formula & space group & method & result \\
\hline
La4PSe3 & Pm-3m & r²SCAN+rVV10 & cell volume (Z = 1) 223.4 Å³ \\
V2HfNb3GeSi2 & Amm2 & PBEsol & cell volume 281.5 Å³; number of formula units Z 2 \\
SnCaK2S4 & P2/m & HSE06 & cell volume (Z = 1) 201.9 Å³; volume per atom 25.24 Å³ \\
Lu2Ca2O5 & C2/m & r2SCAN & cell volume (18 atoms) 263.0 Å³ \\